DFT results

DFT-r2SCAN predicts that TaNb2Ir (P42/mmc) has a bulk modulus of 242 GPa.

DFT-r2SCAN gives BaPdCu$_5$P$_2$ (P4/mmm) a bulk modulus of 80 GPa.

DFT-r2SCAN gives AgAu$_3$Zn$_4$ (R-3m) a bulk modulus of 126 GPa.

DFT-r2SCAN predicts that MoPd5 (Cmmm) has a bulk modulus of 199 GPa.

DFT-r2SCAN predicts that Pd$_{14}$AlSi (P4/mmm) has a bulk modulus of 184 GPa.

DFT-r2SCAN gives LaGa$_2$Sb (P4/mmm) a bulk modulus of 59 GPa.

r2SCAN+rVV10 predicts that CaNiCo$_2$O$_6$ (Pnma) has a bulk modulus of 182 GPa.

DFT-r2SCAN gives W$_2$CoB$_2$ (Immm) a bulk modulus of 359 GPa.

DFT-r2SCAN gives Co$_2$B (I4/mcm) a bulk modulus of 281 GPa.

DFT-r2SCAN predicts that Ni$_2$CuZn$_5$ (I4/mmm) has a bulk modulus of 142 GPa.

DFT-r2SCAN predicts that Ta$_2$W$_3$Si$_{10}$ (I4/mmm) has a bulk modulus of 217 GPa.

DFT-PBEsol gives Ca3Ag4 (R-3) a bulk modulus of 46 GPa.

DFT-r2SCAN predicts that PtCu3Au2 (Cmmm) has a bulk modulus of 175 GPa.

DFT-r2SCAN predicts that Bi3TiNbO9 (P21) has a bulk modulus of 74 GPa.

PET-OMAD-S+D3(BJ) (machine-learned potential) gives C$_7$H$_5$As (Pc) a bulk modulus of 9 GPa.

DFT-PBEsol gives HgZn$_3$Se$_2$Te$_2$ (Pm) a bulk modulus of 53 GPa.

DFT-PBEsol predicts that VRuCoAl (P4mm) has a bulk modulus of 224 GPa.

DFT-r2SCAN gives TlIn$_5$S$_6$ (P2$_1$/m) a bulk modulus of 37 GPa.

PET-OMAD-S (machine-learned potential) predicts that LaIrIn4 (Pmma) has a bulk modulus of 82 GPa.

DFT-r2SCAN predicts that Ag$_2$GeO$_3$ (Cmc2$_1$) has a bulk modulus of 78 GPa.

DFT-PBEsol gives Sc$_6$Cu$_2$ZnAg$_3$ (I4mm) a bulk modulus of 92 GPa.

DFT-r2SCAN gives Sr$_2$Ca$_3$Ga$_2$ (C2/m) a bulk modulus of 22 GPa.

DFT-r2SCAN gives Ta14WRu (Cmmm) a bulk modulus of 216 GPa.

r2SCAN+rVV10 gives Y2CuSe (R-3m) a bulk modulus of 74 GPa.

PET-OMat-S (machine-learned potential) predicts that Ta$_8$In (I4/mmm) has a bulk modulus of 168 GPa.

DFT-r2SCAN gives Pd2CuIn4 (R-3m) a bulk modulus of 85 GPa.

DFT-r2SCAN predicts that TlHCO2 (Pnna) has a bulk modulus of 13 GPa.

DFT-r2SCAN gives Co6Ga5Ge (Cmmm) (remark: doubtful) a bulk modulus of 188 GPa.

r2SCAN+rVV10 gives Ca$_3$SbP (Cmcm) a bulk modulus of 44 GPa.

PET-OMat-S (machine-learned potential) predicts that TaPd2 (Immm) has a bulk modulus of 200 GPa.

r2SCAN+rVV10 gives antifluorite Na$_2$Po a bulk modulus of 19 GPa.

DFT-r2SCAN gives Sr$_3$In$_2$Ga$_3$ (Cmcm) a bulk modulus of 41 GPa.